Calculated properties

[r2SCAN+rVV10] monoclinic TaSeBr (C2/m): Ta 5d contribution to N(E_F) in states per eV per Ta atom = 0.68, Se 4p contribution to N(E_F) in states per eV per Se atom = 0.12, Br 4p contribution to N(E_F) in states per eV per Br atom = 0.075
[DFT (r2SCAN)] Li3Ce2PaSe6 (C2/m): Ce 5d contribution to N(E_F) in states per eV per Ce atom = 0.62, Ce 4f contribution to N(E_F) in states per eV per Ce atom = 0.59, Pa 6d contribution to N(E_F) in states per eV per Pa atom = 0.54, Pa 5f contribution to N(E_F) in states per eV per Pa atom = 1.95, Se 4p contribution to N(E_F) in states per eV per Se atom = 0.044
[DFT (r2SCAN)] orthorhombic Pd3AgHg2 (Cmmm): Pd 4d contribution to N(E_F) in states per eV per Pd atom = 0.15, Ag 4d contribution to N(E_F) in states per eV per Ag atom = 0.044, Hg 5d contribution to N(E_F) in states per eV per Hg atom = 0.017
[DFT (r2SCAN)] monoclinic Sr3RuC4 (C2/m): Sr 4d contribution to N(E_F) in states per eV per Sr atom = 0.15, Ru 4d contribution to N(E_F) in states per eV per Ru atom = 0.15, C 2p contribution to N(E_F) in states per eV per C atom = 0.068
[DFT (r2SCAN)] tetragonal Ti2Pd9Te (P4/mmm): Ti 3d contribution to N(E_F) in states per eV per Ti atom = 0.62, Pd 4d contribution to N(E_F) in states per eV per Pd atom = 0.30, Te 5s contribution to N(E_F) in states per eV per Te atom = 0.025, Te 5p contribution to N(E_F) in states per eV per Te atom = 1.22
[r2SCAN+rVV10] monoclinic GaV2Te4 (C2/m): Ga 4s contribution to N(E_F) in states per eV per Ga atom = 0.30, Ga 4p contribution to N(E_F) in states per eV per Ga atom = 0.055, V 3d contribution to N(E_F) in states per eV per V atom = 0.55, Te 5s contribution to N(E_F) in states per eV per Te atom = 0.016, Te 5p contribution to N(E_F) in states per eV per Te atom = 0.19
[r2SCAN+rVV10] tetragonal CsTlPbBi2 (I-4m2): Tl 6s contribution to N(E_F) in states per eV per Tl atom = 0.054, Tl 6p contribution to N(E_F) in states per eV per Tl atom = 0.14, Pb 6s contribution to N(E_F) in states per eV per Pb atom = 0.090, Pb 6p contribution to N(E_F) in states per eV per Pb atom = 0.33, Bi 6s contribution to N(E_F) in states per eV per Bi atom = 0.037, Bi 6p contribution to N(E_F) in states per eV per Bi atom = 0.32
[r2SCAN+rVV10] ZrTe5 (Cmcm): Zr 4d contribution to N(E_F) in states per eV per Zr atom = 0.016, Te 5s contribution to N(E_F) in states per eV per Te atom = 0.001, Te 5p contribution to N(E_F) in states per eV per Te atom = 0.025
[DFT (r2SCAN)] orthorhombic Y4SiCSb (Cmcm): Y 4d contribution to N(E_F) in states per eV per Y atom = 0.84, Si 3p contribution to N(E_F) in states per eV per Si atom = 0.10, C 2p contribution to N(E_F) in states per eV per C atom = 0.081, Sb 5s contribution to N(E_F) in states per eV per Sb atom = 0.008, Sb 5p contribution to N(E_F) in states per eV per Sb atom = 0.053
[DFT (r2SCAN)] tetragonal LiTa2Ru3 (P4/mmm): Ta 5d contribution to N(E_F) in states per eV per Ta atom = 0.18, Ru 4d contribution to N(E_F) in states per eV per Ru atom = 0.26
[DFT (r2SCAN)] tetragonal MoPd3Cu2 (P4/mmm): Mo 4d contribution to N(E_F) in states per eV per Mo atom = 1.26, Pd 4d contribution to N(E_F) in states per eV per Pd atom = 0.40, Cu 3d contribution to N(E_F) in states per eV per Cu atom = 0.23
[DFT (r2SCAN)] NiGa (C2/m): Ni 3d contribution to N(E_F) in states per eV per Ni atom = 0.52, Ga 4s contribution to N(E_F) in states per eV per Ga atom = 0.040, Ga 4p contribution to N(E_F) in states per eV per Ga atom = 0.23
[r2SCAN+rVV10] hexagonal SnTe2 (P6_3mc): Sn 5s contribution to N(E_F) in states per eV per Sn atom = 0.066, Sn 5p contribution to N(E_F) in states per eV per Sn atom = 0.032, Te 5s contribution to N(E_F) in states per eV per Te atom = 0.009, Te 5p contribution to N(E_F) in states per eV per Te atom = 0.37
[DFT (r2SCAN)] monoclinic Ca8AuGa2 (C2/m): Ca 3d contribution to N(E_F) in states per eV per Ca atom = 0.42, Au 5d contribution to N(E_F) in states per eV per Au atom = 0.020, Ga 4s contribution to N(E_F) in states per eV per Ga atom = 0.010, Ga 4p contribution to N(E_F) in states per eV per Ga atom = 0.61
[DFT (r2SCAN)] tetragonal TaV2Co5 (I4/mmm): Ta 5d contribution to N(E_F) in states per eV per Ta atom = 0.94, V 3d contribution to N(E_F) in states per eV per V atom = 1.17, Co 3d contribution to N(E_F) in states per eV per Co atom = 0.37
[DFT (r2SCAN)] tetragonal La3Mg2Zn (P4/mmm): La 5d contribution to N(E_F) in states per eV per La atom = 1.46, La 4f contribution to N(E_F) in states per eV per La atom = 0.12, Zn 3d contribution to N(E_F) in states per eV per Zn atom = 0.019
[DFT (r2SCAN)] tetragonal TiRhPdGa (I-4m2): Ti 3d contribution to N(E_F) in states per eV per Ti atom = 0.40, Rh 4d contribution to N(E_F) in states per eV per Rh atom = 0.16, Pd 4d contribution to N(E_F) in states per eV per Pd atom = 0.13, Ga 4s contribution to N(E_F) in states per eV per Ga atom = 0.004, Ga 4p contribution to N(E_F) in states per eV per Ga atom = 0.15
[r2SCAN+rVV10] monoclinic Ni5PdTe12 (C2/m): Ni 3d contribution to N(E_F) in states per eV per Ni atom = 0.44, Pd 4d contribution to N(E_F) in states per eV per Pd atom = 0.20, Te 5s contribution to N(E_F) in states per eV per Te atom = 0.019, Te 5p contribution to N(E_F) in states per eV per Te atom = 0.44
[DFT (r2SCAN)] monoclinic Fe6Co (C2/m): Fe 3d contribution to N(E_F) in states per eV per Fe atom = 0.53, Co 3d contribution to N(E_F) in states per eV per Co atom = 0.17
[DFT (r2SCAN)] hexagonal Zr3Ni4Ge2 (P-62m): Zr 4d contribution to N(E_F) in states per eV per Zr atom = 0.78, Ni 3d contribution to N(E_F) in states per eV per Ni atom = 0.86, Ge 4s contribution to N(E_F) in states per eV per Ge atom = 0.015, Ge 4p contribution to N(E_F) in states per eV per Ge atom = 0.24
[DFT (r2SCAN)] LaMg4Ni2 (P42/mnm): La 5d contribution to N(E_F) in states per eV per La atom = 0.88, La 4f contribution to N(E_F) in states per eV per La atom = 0.074, Ni 3d contribution to N(E_F) in states per eV per Ni atom = 0.37
[DFT (r2SCAN)] Y2Au2Sn3 (Cmcm): Y 4d contribution to N(E_F) in states per eV per Y atom = 0.41, Au 5d contribution to N(E_F) in states per eV per Au atom = 0.053, Sn 5s contribution to N(E_F) in states per eV per Sn atom = 0.040, Sn 5p contribution to N(E_F) in states per eV per Sn atom = 0.25
[DFT (r2SCAN)] tetragonal Ca3MgPd4 (P4/mmm): Ca 3d contribution to N(E_F) in states per eV per Ca atom = 0.31, Pd 4d contribution to N(E_F) in states per eV per Pd atom = 0.16
[DFT (r2SCAN)] orthorhombic Ca6Ni2Sn (Immm): Ca 3d contribution to N(E_F) in states per eV per Ca atom = 0.33, Ni 3d contribution to N(E_F) in states per eV per Ni atom = 0.33, Sn 5s contribution to N(E_F) in states per eV per Sn atom = 0.015, Sn 5p contribution to N(E_F) in states per eV per Sn atom = 0.30